r2SCAN+rVV10 predicts that UY$_{2}$Rb$_{2}$S$_{6}$ (C2/m, monoclinic) has a closest U–S contact distance of 2.71 angstrom, a closest Y–S contact distance of 2.74 angstrom and a closest Rb–S contact distance of 3.34 angstrom.
DFT (r2SCAN) gives 6H-perovskite Ru$_{2}$LuBa$_{3}$O$_{9}$ a closest Ru–O contact distance of 1.94 angstrom, a closest Lu–O contact distance of 2.17 angstrom and a closest Ba–O contact distance of 2.86 angstrom.
DFT (r2SCAN) predicts that AlCu$_{2}$Ba$_{2}$ (Immm, orthorhombic) has a minimum Cu–Cu interatomic distance of 2.43 angstrom, a closest Cu–Al contact distance of 2.51 angstrom and a closest Ba–Cu contact distance of 3.44 angstrom.
r2SCAN+rVV10 predicts that UY$_{3}$K$_{4}$S$_{8}$ (R$\bar{3}$m, rhombohedral) has a closest Y–S contact distance of 2.76 angstrom, a closest U–S contact distance of 2.82 angstrom and a closest K–S contact distance of 3.14 angstrom.